Computed values

MS-B86bl predicts that the hafnium ruthenium silicide HfRu2Si in Fm-3m has an average volume per atom of 14.5 Å3/atom.